A15 Mo3Al [Pm-3n] | PET-OMAD-S (machine-learned potential) | formation energy from the elements -0.24 eV/atom
Cs$_2$Se$_2$ [P$\bar{6}$2m] | r2SCAN+rVV10 | formation energy from the elements -1.15 eV/atom
V4O3F2 [P-3m1] | r2SCAN+U+rVV10 | formation energy from the elements -2.38 eV/atom
Cr$_3$F$_8$ [Pm] | r2SCAN+U | formation energy from the elements -2.90 eV/atom